Crystal	Functional	Remark	Lattice vibrational entropy at room temperature [k_B per atom]	Zero-point energy (ZPE) [meV atom⁻¹]
non-crystalline Te0.39Ge0.32Si0.29	r2SCAN+rVV10	a learned potential made the glass	4.46	33.1
non-crystalline Ca0.4Al0.38Si0.22O1.41	r2SCAN+rVV10	a learned potential made the glass	2.01	83.2
amorphous Ta56Ga30Hf14 oxide	r2SCAN+rVV10	a learned potential made the glass	2.43	71.4
non-crystalline Ti0.45Nb0.4Sc0.1Zr0.05O2.15	r2SCAN+rVV10	a learned potential made the glass	2.19	72.8
amorphous Ta51Cu27N22	r2SCAN	a learned potential made the glass	3.76	42.1
amorphous Si38Ba28Pb22Te12 oxide	r2SCAN+rVV10	a learned potential made the glass	2.92	71.1
amorphous Mo72Ni28	r2SCAN	a learned potential made the glass	3.93	32.1
amorphous Si65N18O9C8 at 2.671 g/cm³	r2SCAN+rVV10	a learned potential made the glass	1.78	85.7
non-crystalline Ti0.67Bi0.33O1.83	r2SCAN+rVV10	a learned potential made the glass	2.51	66.8
non-crystalline zinc gallium indium oxide (Ga/(Zn+Ga+In) = 0.32, In/(Zn+Ga+In) = 0.27)	r2SCAN+rVV10	a learned potential made the glass	2.66	62.6
non-crystalline Te0.4As0.36Ge0.24	r2SCAN+rVV10	a learned potential made the glass	5.15	24.2
amorphous Ti51Ba49 oxide	r2SCAN+rVV10	a learned potential made the glass	2.89	61.6
non-crystalline HfSiOx (Hf:Si = 82:18)	r2SCAN+rVV10	a learned potential made the glass	2.32	74.1
amorphous Ge40As17Se43	r2SCAN+rVV10	a learned potential made the glass	4.69	27.7
a-Zr0.51Mo0.49	r2SCAN	a learned potential made the glass	4.46	26.8
amorphous Al75La18Hf7 oxide	r2SCAN+rVV10	a learned potential made the glass	1.92	82.1